Simulation summary

compound & symmetry & case & theory & remark & specific surface energy [J m⁻²] \\
\hline
(001)-oriented BaAs3 surface & C2/m, No. 12 & outermost layer Ba, subsurface As & r2SCAN+rVV10 & - & 0.50 \\
(001)-oriented Ag2TeS3 surface & Cc, No. 9 & - & r2SCAN+rVV10 & may be polar & 0.46 \\